Computed values

1. NbV2Co9 (P4/mmm): r2SCAN average interband ε₂ between 800 and 2500 nm 44
2. TaRh5Zn4 (P4/mmm): r2SCAN average interband ε₂ between 800 and 2500 nm 36
3. HfAg2Zn9 (R-3m): r2SCAN average interband ε₂ between 800 and 2500 nm 36
4. Pd3CuAu2 (Cmmm): r2SCAN average interband ε₂ between 800 and 2500 nm 27
5. Cu4Zn (I4/m): r2SCAN average interband ε₂ between 800 and 2500 nm 0.88
6. Rh5Be7 (Immm): r2SCAN average interband ε₂ between 800 and 2500 nm 28
7. Sr2AuGe3 (Fmmm): r2SCAN average interband ε₂ between 800 and 2500 nm 20
8. RuAgAs (P4/nmm): r2SCAN average interband ε₂ between 800 and 2500 nm 12
9. Y6RuZn5 (Cmmm): r2SCAN average interband ε₂ between 800 and 2500 nm 27
10. Ni3IrGe2 (Pmc21): r2SCAN average interband ε₂ between 800 and 2500 nm 42
11. Ti5TaC5 (C2/m): r2SCAN average interband ε₂ between 800 and 2500 nm 27
12. Ba2Sn3Bi4 (P-1): r2SCAN+rVV10 average interband ε₂ between 800 and 2500 nm 32